At the PBEsol+DMFT level, Ir4Co8NiPt (C2) shows a Sommerfeld coefficient γ of 157.6 mJ/(mol K²).
At the PBEsol+DMFT level, Fe2NiW (P4/mmm, tetragonal) (biaxially strained by +1.6% in the (001) plane, cell otherwise fixed) shows a Sommerfeld coefficient γ of 17.456 mJ/(mol K²).
According to PBEsol+DMFT, Al5CoTaTi3 (P4mm, tetragonal) has a Sommerfeld coefficient γ of 23.91 mJ/(mol K²).
According to PBEsol+DMFT, Hf2NbN2 (R-3m) has a Sommerfeld coefficient γ of 4.715 mJ/(mol K²).
At the PBEsol+DMFT level, the (001) SnTe8Ti4 surface (F-43m, cubic) (d_slab = 16.9 Å) shows a Sommerfeld coefficient γ of 59.41 mJ/(mol K²).
At the PBEsol+DMFT level, C2GaMn4Zn (P-6m2, hexagonal) shows a Sommerfeld coefficient γ of 189.84 mJ/(mol K²).
At the PBEsol+DMFT level, Cr2C (Fddd) shows a Sommerfeld coefficient γ of 5.661 mJ/(mol K²).
At the PBEsol+DMFT level, D019 Fe3Ga (uniaxially strained by +0.8% along [0001]) shows a Sommerfeld coefficient γ of 82.20 mJ/(mol K²).
According to PBEsol+DMFT, Ti2V2N3 (C2/m) has a Sommerfeld coefficient γ of 13.965 mJ/(mol K²).
At the PBEsol+DMFT level, the (11-20) CoIr3Ru3 surface (R3m, rhombohedral) (d_slab = 4.0 Å) shows a Sommerfeld coefficient γ of 47.418 mJ/(mol K²).
According to PBEsol+DMFT, NTi2Zn MAX phase has a Sommerfeld coefficient γ of 5.800 mJ/(mol K²).
According to PBEsol+DMFT, PdV2S2Se4 (C2/m) has a Sommerfeld coefficient γ of 7.137 mJ/(mol K²).
At the PBEsol+DMFT level, Ni2P (P42/mnm, tetragonal) shows a Sommerfeld coefficient γ of 6.417 mJ/(mol K²).
According to PBEsol+DMFT, InPd3 (Fm-3m, cubic) has a Sommerfeld coefficient γ of 3.276 mJ/(mol K²).
At the PBEsol+DMFT level, C2Ge2Ta3Ti (P3m1, trigonal) shows a Sommerfeld coefficient γ of 9.784 mJ/(mol K²).
At the PBEsol+DMFT level, HfMoPdTi (P4mm, tetragonal) (+3.6% isotropic strain within the (001) plane) shows a Sommerfeld coefficient γ of 7.884 mJ/(mol K²).